Ba2Ti4O9F2 in C2/m; r2SCAN with spin–orbit coupling; r2SCAN-calculated gap including spin-orbit effects: 2.92 eV
Ti7SiN8 in Fm-3m; DFT (r2SCAN); intraband plasma frequency: 5.30 eV; Fermi-surface rms average of v_F: 4.54 ×10⁵ m/s; bulk resistivity × electron mean free path: 8.39 ×10⁻¹⁶ Ω m²
Pb6Zn2TeSSe6 in I4mm; DFT (LDA) (remark: doubtful: the gap is so narrow that the bands may be crossed or inverted); calculated electronic band gap: 0.0 eV
Sr3Cr2O8 in P-1; r2SCAN+U; effective density of states in the valence band at 300 K: 2.2e+20 cm⁻³; ΔE to next VB (same spin): 0.00 eV; ΔE to VB top of opposite spin: 2.28 eV
Cu2Al2Te3Se in C2; r2SCAN+rVV10 shifted to the HSE06 gap; RI at 589 nm (along b): 3.08; n (λ = 589 nm, E nearly ⊥ ab): 3.10; refractive index for 589 nm light polarised at an angle of 8° to the a-axis: 3.13
KHg(CN)2I in Cmcm; r2SCAN+rVV10; VB1–VB2 splitting: 0.22 eV
Cu3PSe4 in Pmn21, Pt substituting for Cu (site 2 of 2), 1 in 12; hybrid DFT (HSE06) (remark: doubtful: it includes the strain energy of another functional's geometry); energy of substitution: 1.5 eV
IrGe(001) deposited on BiOBr(001); r2SCAN+rVV10; d_min (film–substrate): 3.11 Å